First-principles data

| Crystal | Space group | Theory | Result |
|---|---|---|---|
| Tl2HgF6 | P4mm | r²SCAN | unit cell volume (9 atoms) 175.6 Å³ |
| monoclinic Ag1 Ta5 | C2/m, no. 12 | r²SCAN | volume of the unit cell 861.6 Å³; number of formula units Z 8 |
| NaTl-type LiCd | - | r²SCAN | unit cell volume 297.0 Å³; number of atoms in the cell 16; volume per atom 18.56 Å³ |
| tetragonal Ni2 Pt1 Sc3 | P4/mmm, no. 123 | GGA-PBEsol | unit cell volume (6 atoms) 95.67 Å³; volume per atom 15.95 Å³ |
| tetragonal Bi1 Sn4 Sr3 | I4/mcm, no. 140 | r2SCAN+rVV10 | conventional cell volume 1020 Å³; number of atoms in the cell 32 |
| tetragonal Cl2 Mg1 O2 Pb2 | I4/mmm, no. 139 | HSE | unit cell volume 267.4 Å³; number of atoms in the cell 14 |
| tetragonal Ba2 Nb3 O9 | P4/mmm, no. 123 | r²SCAN | unit cell volume 197.4 Å³; number of atoms in the cell 14 |
| monoclinic O6 P2 Sr1 | P2_1, no. 4 | r²SCAN | unit-cell volume 1021 Å³; number of formula units Z 8; volume per atom 14.18 Å³ |
| rock-salt LiCl | Fm-3m | GGA-PBEsol | unit cell volume 129.8 Å³; number of atoms in the cell 8 |
| rhombohedral Al1 In2 O6 Ru1 | R-3, no. 148 | MACE-MPA-0 (machine-learned potential) | volume of the unit cell (hexagonal axes) 335.2 Å³; number of formula units Z 3 |
| Ag2TlBiI4Br2 | P1 | GGA-PBEsol | volume of the unit cell (10 atoms) 367.1 Å³ |
| BaCu2GaS4 | I-42m | GGA-PBEsol | volume of the conventional unit cell 330.0 Å³; number of formula units Z 2 |
| rhombohedral Ge1 Hf5 N8 | R-3m, no. 166 | mBEEF | unit cell volume (hexagonal axes, 42 atoms) 526.2 Å³ |
| CoAl2 | I4/mmm | GGA-PBE | cell volume V 182.3 Å³; number of atoms in the cell 12; volume per atom 15.19 Å³ |
| monoclinic Pd1 Pt2 Sb1 Te1 | P2_1/m, no. 11 | rMS-RPBEl | volume of the unit cell 199.9 Å³; number of formula units Z 2 |
| ScZrN2 | P4/mmm | r²SCAN | unit cell volume (4 atoms) 46.88 Å³; volume per atom 11.72 Å³ |